Computed values

At the r2SCAN+rVV10 level, the lanthanum ytterbium telluride La2Yb2Te5 (I4/mmm) shows a unit-cell volume (Z = 2) of 637.6 Å³ and a volume per atom of 35.42 Å³.
At the rVV10 level, matlockite-type PbBrF shows a volume of the unit cell (Z = 2) of 137.2 Å³.
At the SevenNet-0 (machine-learned potential) level, the strontium niobium titanium oxide Sr2NbTiO6 (P4/mmm) shows a volume of the unit cell (Z = 1) of 130.2 Å³.
According to r2SCAN meta-GGA, the rubidium zinc fluoride Rb3ZnF6 (I4/m) has a volume of the conventional unit cell (Z = 2) of 361.0 Å³.
According to r2SCAN meta-GGA, wurtzite HgSe (P6_3mc) has a volume of the conventional unit cell (4 atoms) of 118.3 Å³.
At the GGA-PBEsol level, MnPdNi6 (P-6m2) shows a cell volume (Z = 1) of 90.20 Å³ and a volume per atom of 11.27 Å³.
According to r2SCAN+rVV10, CuSiF6·4H2O (P21/c) has a volume of the conventional unit cell of 335.6 Å³ and a number of formula units Z of 2.
At the r2SCAN meta-GGA level, the lithium ytterbium telluride LiYbTe2 (R-3m) shows a unit cell volume (hexagonal axes) of 335.0 Å³ and a number of formula units Z of 3.
According to HSE06 hybrid DFT, GaAlAs2 (Cm) has a unit cell volume of 367.2 Å³ and a number of formula units Z of 4.
According to HSE06 hybrid DFT, cubic Hf3N4 (I-43d) has a unit cell volume of 300.1 Å³ and a number of atoms in the cell of 28.
According to optB86b-vdW, B2 NbRu has a unit cell volume of 31.65 Å³, a number of atoms in the cell of 2 and a volume per atom of 15.82 Å³.
At the PET-OMAD-S (machine-learned potential) level, Sc3Zn4Si2 (P-62m) shows a volume of the unit cell of 145.1 Å³ and a number of formula units Z of 1.
According to r2SCAN meta-GGA, the magnesium palladium oxide MgPdO3 (R3c) has a volume of the unit cell (hexagonal axes) of 309.6 Å³ and a number of formula units Z of 6.
At the PET-OMat-S (machine-learned potential) level, intermetallic CrNi4Au3 (I4/mmm) shows a cell volume V (16 atoms) of 217.3 Å³ and a volume per atom of 13.58 Å³.
According to BLYP, InAlNSb (P3m1) has a volume of the conventional unit cell (4 atoms) of 94.22 Å³ and a volume per atom of 23.55 Å³.
At the r2SCAN meta-GGA level, TiWN (P4/nmm) shows a cell volume (6 atoms) of 71.97 Å³.
At the r2SCAN meta-GGA level, the cadmium mercury magnesium sulfide CdHg2MgS4 (Cm) shows a unit cell volume of 399.6 Å³, a number of formula units Z of 2 and a volume per atom of 24.97 Å³.
At the r2SCAN meta-GGA level, PaPdGeH (P3m1) shows a unit-cell volume (4 atoms) of 62.44 Å³ and a volume per atom of 15.61 Å³.
According to PET-MAD-S 1.6 (machine-learned potential), the indium gallium aluminum arsenide InGaAlAs3 (I4mm) has a unit cell volume (Z = 2) of 259.5 Å³.
According to r2SCAN meta-GGA, elpasolite-type Cs2KAgF6 has a unit cell volume (40 atoms) of 781.2 Å³.
At the vdW-DF-C09 level, AgInSn (Ima2) shows a volume of the unit cell of 275.3 Å³ and a number of formula units Z of 4.
At the r2SCAN+D3(BJ)-ATM level, InAl2P2Sb (P3m1) shows a volume of the conventional unit cell of 148.4 Å³, a number of formula units Z of 1 and a volume per atom of 24.74 Å³.
According to r2SCAN+rVV10, the manganese cobalt fluoride MnCoF6 (R-3) has a volume of the unit cell (hexagonal axes, Z = 3) of 266.7 Å³.
According to r2SCAN meta-GGA, the bismuth gold oxide BiAuO2 (R-3m) has a volume of the unit cell (hexagonal axes) of 221.0 Å³ and a number of atoms in the cell of 12.
At the r2SCAN+D3(BJ) level, In2Al2Se3Te (Pm) shows a conventional cell volume of 229.0 Å³, a number of formula units Z of 1 and a volume per atom of 28.63 Å³.
At the r2SCAN meta-GGA level, MnFeSi (Pnma) shows a cell volume V (Z = 4) of 146.9 Å³ and a volume per atom of 12.24 Å³.
According to r2SCAN+D4, SrCaSCl2 (P2/m) has a volume of the unit cell of 279.8 Å³, a number of formula units Z of 2 and a volume per atom of 27.98 Å³.
At the PBE0 level, dioptase (CuSiO3·H2O) shows a cell volume V (hexagonal axes, 144 atoms) of 1437 Å³.
At the DFT-LDA level, ordered MgS0.8Se0.2 (I4/mmm) shows a unit cell volume (20 atoms) of 349.2 Å³ and a volume per atom of 17.46 Å³.
At the SevenNet-0 (machine-learned potential) level, intermetallic Sc4RuZn (P4/mmm) (remark: doubtful: it relaxed to a cell whose proportions differ from the given one's by over 8%) shows a volume of the unit cell of 119.2 Å³ and a number of atoms in the cell of 6.
At the GGA-PBE level, intermetallic RuCo (Cmmm) shows a unit-cell volume of 51.84 Å³ and a number of formula units Z of 2.
According to PET-OMat-S (machine-learned potential), Al2Ga2P3As (Amm2) has a unit-cell volume of 344.5 Å³ and a number of formula units Z of 2.